Calculated properties

With r²SCAN+U, we obtain for BaCo2P4O14 in No. 2 an elastic tensor component C44 of 42.1 GPa, an elastic tensor component C55 of 37.9 GPa, an elastic tensor component C66 of 47.0 GPa, an elastic tensor component C14 of -7.7 GPa, an elastic tensor component C15 of 5.8 GPa and an elastic tensor component C16 of 4.3 GPa.
With DFT (r2SCAN), we obtain for GaCu2SeS2 in No. 9 an elastic tensor component C11 of 128 GPa, an elastic tensor component C12 of 59.8 GPa, an elastic tensor component C13 of 54.9 GPa, an elastic tensor component C22 of 134 GPa, an elastic tensor component C23 of 50.3 GPa and an elastic tensor component C33 of 137 GPa.
Calculations on CuRuO5As in No. 2 with DFT (r2SCAN) yield an elastic tensor component C24 of 17.4 GPa, an elastic tensor component C25 of 2.2 GPa, an elastic tensor component C26 of -32.6 GPa, an elastic tensor component C34 of -14.5 GPa, an elastic tensor component C35 of -3.0 GPa and an elastic tensor component C36 of -17.9 GPa.
With DFT (r2SCAN), we obtain for Y3MgAg in Cmcm an elastic tensor component C11 of 82.3 GPa, an elastic tensor component C12 of 39.2 GPa, an elastic tensor component C13 of 27.4 GPa, an elastic tensor component C22 of 70.9 GPa, an elastic tensor component C23 of 40.5 GPa and an elastic tensor component C33 of 82.0 GPa.
With DFT (r2SCAN), we obtain for intermetallic NiZn2In in No. 63 an elastic tensor component C44 of 28.7 GPa, an elastic tensor component C55 of 42.7 GPa and an elastic tensor component C66 of 67.1 GPa.
Calculations on SnGe4Te4Se in No. 160 with r²SCAN+rVV10 yield an elastic tensor component C11 of 96.9 GPa, an elastic tensor component C12 of 20.6 GPa, an elastic tensor component C13 of 22.9 GPa, an elastic tensor component C33 of 40.5 GPa, an elastic tensor component C44 of 32.7 GPa and an elastic tensor component C14 of 20.2 GPa.
Calculations on Rh4BaSb2O12 in No. 87 with DFT (r2SCAN) (remark: elastically unstable) yield an elastic tensor component C16 of -44.0 GPa.
With DFT (r2SCAN), we obtain for intermetallic Mg8PdZn2 in No. 12 an elastic tensor component C11 of 86.7 GPa, an elastic tensor component C12 of 20.1 GPa, an elastic tensor component C13 of 28.7 GPa, an elastic tensor component C22 of 102 GPa, an elastic tensor component C23 of 36.1 GPa and an elastic tensor component C33 of 99.4 GPa.
Calculations on Ca2NiIrSn4 in Amm2 with DFT (r2SCAN) yield an elastic tensor component C44 of 37.2 GPa, an elastic tensor component C55 of 36.6 GPa and an elastic tensor component C66 of 66.3 GPa.
With DFT (r2SCAN), we obtain for intermetallic NiRhZnIn in No. 47 an elastic tensor component C44 of 69.1 GPa, an elastic tensor component C55 of 105 GPa and an elastic tensor component C66 of 104 GPa.
With DFT (r2SCAN), we obtain for HgTeO3 in No. 2 an elastic tensor component C24 of 4.7 GPa, an elastic tensor component C25 of 2.6 GPa, an elastic tensor component C26 of -0.6 GPa, an elastic tensor component C34 of 1.4 GPa, an elastic tensor component C35 of -1.3 GPa and an elastic tensor component C36 of 0.7 GPa.
With DFT (r2SCAN), we obtain for intermetallic Cu2AgSn4 in No. 166 an elastic tensor component C11 of 108 GPa, an elastic tensor component C12 of 63.6 GPa, an elastic tensor component C13 of 53.5 GPa, an elastic tensor component C33 of 113 GPa, an elastic tensor component C44 of 29.5 GPa and an elastic tensor component C14 of -7.5 GPa.
Calculations on gadolinium ruthenium germanide (GdRuGe) in No. 62 with DFT (r2SCAN) yield an elastic tensor component C11 of 195 GPa, an elastic tensor component C12 of 82.6 GPa, an elastic tensor component C13 of 92.4 GPa, an elastic tensor component C22 of 202 GPa, an elastic tensor component C23 of 110 GPa and an elastic tensor component C33 of 171 GPa.
With DFT (r2SCAN), we obtain for intermetallic Sm6Co2Ga in No. 71 an elastic tensor component C11 of 86.3 GPa, an elastic tensor component C12 of 31.2 GPa, an elastic tensor component C13 of 36.7 GPa, an elastic tensor component C22 of 78.1 GPa, an elastic tensor component C23 of 33.8 GPa and an elastic tensor component C33 of 76.3 GPa.
Calculations on LaCaBaSbO6 in No. 2 with DFT (r2SCAN) yield an elastic tensor component C11 of 191 GPa, an elastic tensor component C12 of 119 GPa, an elastic tensor component C13 of 79.0 GPa, an elastic tensor component C22 of 189 GPa, an elastic tensor component C23 of 95.9 GPa and an elastic tensor component C33 of 205 GPa.
Calculations on lanthanum copper indium germanide (La3CuIn3Ge2) in No. 189 with DFT (r2SCAN) yield an elastic tensor component C11 of 94.2 GPa, an elastic tensor component C12 of 51.0 GPa, an elastic tensor component C13 of 48.3 GPa, an elastic tensor component C33 of 124 GPa and an elastic tensor component C44 of 51.9 GPa.
Calculations on intermetallic Y2Rh2Bi in No. 127 with DFT (r2SCAN) yield an elastic tensor component C11 of 144 GPa, an elastic tensor component C12 of 89.4 GPa, an elastic tensor component C13 of 82.6 GPa, an elastic tensor component C33 of 134 GPa, an elastic tensor component C44 of 41.0 GPa and an elastic tensor component C66 of 29.5 GPa.
With r²SCAN+rVV10, we obtain for Tl2Ge2S5 in No. 15 an elastic tensor component C44 of 8.2 GPa, an elastic tensor component C55 of 9.7 GPa, an elastic tensor component C66 of 16.2 GPa, an elastic tensor component C15 of -3.5 GPa, an elastic tensor component C25 of 1.0 GPa and an elastic tensor component C35 of -2.6 GPa.
Calculations on strontium carbide (Sr2C3) in No. 43 with DFT (r2SCAN) (remark: elastically unstable) yield an elastic tensor component C44 of -3.4 GPa, an elastic tensor component C55 of 13.8 GPa and an elastic tensor component C66 of 45.8 GPa.
With DFT (r2SCAN), we obtain for intermetallic Co4Ir5 in No. 71 an elastic tensor component C11 of 560 GPa, an elastic tensor component C12 of 111 GPa, an elastic tensor component C13 of 210 GPa, an elastic tensor component C22 of 467 GPa, an elastic tensor component C23 of 259 GPa and an elastic tensor component C33 of 358 GPa.
With r²SCAN+rVV10 and r²SCAN, we obtain for SnAg2SiTe4 in No. 42 an elastic tensor component C44 of 11.4 GPa, an elastic tensor component C55 of 10.0 GPa and an elastic tensor component C66 of 9.7 GPa.
Calculations on intermetallic TiTaMnRu in No. 216 with DFT (r2SCAN) yield an elastic tensor component C11 of 467 GPa, an elastic tensor component C12 of 128 GPa and an elastic tensor component C44 of 92.5 GPa.
With DFT (r2SCAN), we obtain for Y4CN in No. 74 an elastic tensor component C44 of 63.3 GPa, an elastic tensor component C55 of 60.8 GPa and an elastic tensor component C66 of 29.8 GPa.
Calculations on intermetallic HfCu2Zn4 in No. 139 with DFT (r2SCAN) yield an elastic tensor component C11 of 203 GPa, an elastic tensor component C12 of 104 GPa, an elastic tensor component C13 of 72.4 GPa, an elastic tensor component C33 of 247 GPa, an elastic tensor component C44 of 41.5 GPa and an elastic tensor component C66 of 65.0 GPa.
With DFT (r2SCAN), we obtain for iron aluminum germanide (Fe4AlGe) in No. 12 an elastic tensor component C11 of 189 GPa, an elastic tensor component C12 of 136 GPa, an elastic tensor component C13 of 130 GPa, an elastic tensor component C22 of 277 GPa, an elastic tensor component C23 of 31.7 GPa and an elastic tensor component C33 of 303 GPa.
With DFT (r2SCAN), we obtain for tantalum vanadium oxide (Ta9VO25) in No. 82 an elastic tensor component C16 of -66.6 GPa.
Calculations on C6H6BrCdNO3 in No. 2 with r²SCAN+rVV10 yield an elastic tensor component C45 of -1.5 GPa, an elastic tensor component C46 of 0.2 GPa and an elastic tensor component C56 of -1.6 GPa.
With DFT (r2SCAN), we obtain for intermetallic Ba3Zn2In4 in No. 12 an elastic tensor component C11 of 65.5 GPa, an elastic tensor component C12 of 21.6 GPa, an elastic tensor component C13 of 11.0 GPa, an elastic tensor component C22 of 72.6 GPa, an elastic tensor component C23 of 19.0 GPa and an elastic tensor component C33 of 61.9 GPa.
With r²SCAN+rVV10, we obtain for Ba2CN2BrCl in No. 8 an elastic tensor component C44 of 10.8 GPa, an elastic tensor component C55 of 18.3 GPa, an elastic tensor component C66 of 6.1 GPa, an elastic tensor component C15 of -3.8 GPa, an elastic tensor component C25 of -2.7 GPa and an elastic tensor component C35 of 0.4 GPa.
With DFT (r2SCAN), we obtain for Al3Cu2NiTiHf2 in No. 38 an elastic tensor component C11 of 204 GPa, an elastic tensor component C12 of 116 GPa, an elastic tensor component C13 of 113 GPa, an elastic tensor component C22 of 228 GPa, an elastic tensor component C23 of 88.9 GPa and an elastic tensor component C33 of 242 GPa.
With DFT (r2SCAN), we obtain for Al2Ir2CoFeHf2 in No. 115 an elastic tensor component C11 of 362 GPa, an elastic tensor component C12 of 115 GPa, an elastic tensor component C13 of 143 GPa, an elastic tensor component C33 of 334 GPa, an elastic tensor component C44 of 125 GPa and an elastic tensor component C66 of 94.7 GPa.
Calculations on yttrium molybdenum oxide (Y4Mo4O11) in No. 55 with r²SCAN+U yield an elastic tensor component C11 of 259 GPa, an elastic tensor component C12 of 79.3 GPa, an elastic tensor component C13 of 78.0 GPa, an elastic tensor component C22 of 248 GPa, an elastic tensor component C23 of 78.3 GPa and an elastic tensor component C33 of 250 GPa.